## Cr3FeCo4 in P2/m
RPA@r2SCAN results
formation enthalpy: 0.10 eV atom⁻¹